First-principles data

Calculations on FeO3Tc (Cc) with r2SCAN+U yield a formation energy of -1.62 eV/atom.
With DFT-r2SCAN, we obtain for Ge2Pd8S (C2/m) a mean Bader basin volume (Pd) of 15.8 Å³, a mean Bader basin volume (Ge) of 12.3 Å³ and a mean Bader basin volume (S) of 14.3 Å³.
With r2SCAN+U, we obtain for LaNiO2 (P4/mmm) a bulk modulus of 155 GPa.
Experimentally, unstrained SiO2 (amorphous, fused silica) has a band gap of 9.0 eV (298 K). With DFT-PBEsol, we obtain for beta-cristobalite silicon(IV) oxide (I-42d) (+4.5% equibiaxial strain in (110)) a calculated band gap of 5.46 eV.
Calculations on PtAu2Bi4 (Cmmm) with r2SCAN+rVV10 yield a permittivity at 633 nm (ε1) of -3.1 and a permittivity at 633 nm (ε2) of 17.
Calculations on Al3Ga2InN6 (Cm) (-1.5% equibiaxial strain in (001)) with DFT-r2SCAN yield an energy relative to the unstrained cell of 7.149 meV/atom and a mean in-plane stress, positive in tension of -6.818 GPa.
With DFT-r2SCAN, we obtain for AuCoPd (P4/nmm) a mean Bader charge (Co) of 0.27 e, a mean Bader charge (Pd) of -0.20 e and a mean Bader charge (Au) of -0.07 e.
With DFT-r2SCAN, we obtain for CaCu2Zn2 (I4/mmm) a states at the Fermi level of 0.44 per eV per atom.
With DFT-r2SCAN, we obtain for La2P4Pt3Zn (P-4m2) a mean Bader charge (La) of 1.65 e, a mean Bader charge (Pt) of -0.69 e, a mean Bader charge (Zn) of 0.41 e and a mean Bader charge (P) of -0.41 e.
With DFT-r2SCAN, we obtain for Ag2ZnIn2S5 (Cm) a hole mass (harmonic mean over directions) of 0.766 m_e.
Calculations on valence-band holes in BaSSe2 (P-421m) with HSE06 with spin–orbit coupling yield a highest power factor over relaxation time (300 K) of 23 ×10¹⁰ W/(m K² s), a highest power factor over relaxation time (600 K) of 49 ×10¹⁰ W/(m K² s) and a highest power factor over relaxation time (900 K) of 61 ×10¹⁰ W/(m K² s).
Calculations on AlBaO6SrTa (F-43m) with DFT (LDA) (remark: doubtful: the cell and its end members may not have kept one structure) yield an energy of mixing from Sr2AlTaO6 and Ba2AlTaO6 in the Fm-3m structure of 9.022 meV/atom.
Calculations on AlCa2MoO6 (001) (P21/c) (terminated by 2 O, with AlMo beneath, from the bulk band edges) with DFT-HSE06 yield a surface electron affinity of 3.59 eV.
Calculations on Ag3PtRh3O8 (C2/m) with DFT-r2SCAN yield an elastic constant (C11) of 221 GPa, an elastic constant (C12) of 85.8 GPa, an elastic constant (C13) of 90.5 GPa, an elastic constant (C22) of 224 GPa, an elastic constant (C23) of 90.9 GPa and an elastic constant (C33) of 256 GPa.
With DFT-HSE06, we obtain for beta-dirubidium oxalate (111) (O-terminated, with Rb beneath, from the bulk band edges) a surface ionization energy of 6.12 eV.
With r2SCAN with spin–orbit coupling, we obtain for InNb2Rh2Sb (I-42d) (remark: The undoped crystal's own electrons and holes change the coefficient by 10 μV/K or more up to 10¹⁸ per cm³ at 600 K and up to 10¹⁹ at 900 K, and the second set's often at heavier doping and lower temperature too. Those values hang on the gap, and on giving electrons and holes the same relaxation time. HSE06 gives these bands a gap of 0.82 eV) a undoped Seebeck coefficient (a, 300 K) of -27 μV/K, a undoped Seebeck coefficient (a, 600 K) of 11 μV/K, a undoped Seebeck coefficient (a, 900 K) of 13 μV/K, a undoped Seebeck coefficient (c, 300 K) of -449 μV/K, a undoped Seebeck coefficient (c, 600 K) of -336 μV/K and a undoped Seebeck coefficient (c, 900 K) of -254 μV/K.